Calculated properties

At the r2SCAN level, SrPtSn₂Ge in I4mm shows a N_4d(E_F) of Sr in states/(eV·Sr atom) of 0.16, a N_5d(E_F) of Pt in states/(eV·Pt atom) of 0.18, a N_5s(E_F) of Sn in states/(eV·Sn atom) of 0.046, a N_5p(E_F) of Sn in states/(eV·Sn atom) of 0.24, a N_4s(E_F) of Ge in states/(eV·Ge atom) of 0.014 and a N_4p(E_F) of Ge in states/(eV·Ge atom) of 0.30.
According to r2SCAN, GdAu2O4 in C2/c has an unsigned on-site spin magnetic moment (Gd, w/ SOC) of 6.87 Bohr magnetons.
At the r2SCAN level, V₇Sn in I4/mmm shows an atomic volume of 14.5 A^3/atom.
At the r2SCAN with HSE06 band edges level, oxygen-site nitrogen in wurtzite BeO in P6₃mc shows an unpaired electron count at charge +3 of 0.00, an unpaired electron count at charge +1 of 2, an unpaired electron count at charge 0 of 1 and an unpaired electron count at charge -1 of 0.00.